rhombohedral Zn$_{6}$GaAl$_{12}$ [R$\bar{3}$, no. 148] by DFT-r2SCAN => shear modulus 32.4 GPa, Young's modulus 86.7 GPa, Poisson ratio 0.34, density 4.39 g/cm³, hydrostatic bulk modulus 88.5 GPa, universal anisotropy index 0.04
La2PTe [R-3m], on the lattice of La2AsTe by DFT-PBEsol => resistivity times mean free path, ρλ (in the basal plane) 20.05 10⁻¹⁶ Ω m², resistivity times mean free path, ρλ (along c) 33.44 10⁻¹⁶ Ω m²
Y3IrO7 [P21/m] by DFT-r2SCAN => magnetic moment 0.00 μB/atom
trigonal EuBe$_{2}$P$_{2}$ [P$\bar{3}$m1, no. 164] by DFT-r2SCAN => permittivity at 633 nm (ε1) 12, permittivity at 633 nm (ε2) 2.2